- LaSc3As2P2 (space group Cmm2), 2 + 2 superlattice: r2SCAN mean distance from P to its 6 nearest neighbours 2.781 Å